{"compound": "MgMnP4O12", "space_group": "C2/c", "method": "r²SCAN+U", "unit cell volume [Å³]": 884.9, "number of formula units Z": 4}
{"compound": "PtZn2", "space_group": "Cmcm", "method": "r²SCAN", "unit cell volume (12 atoms) [Å³]": 169.3}
{"compound": "RuPt2Ni2Ga5", "space_group": "P4mm", "method": "GGA-PBEsol", "unit cell volume (Z = 1) [Å³]": 133.1, "volume per atom [Å³]": 13.31}
{"compound": "Si4Sn3Ge", "space_group": "Pm", "method": "GFN1-xTB (tight binding)", "unit cell volume [Å³]": 206.5, "number of formula units Z": 1, "volume per atom [Å³]": 25.82}